DFT results

trinickel tellurate (Ni3TeO6) in R3 | r2SCAN+U | cell volume (hexagonal axes) 312.9 Å³ | number of atoms in the cell 30
Sr2NCl in R-3m | PBEsol | unit cell volume (hexagonal axes, Z = 3) 269.4 Å³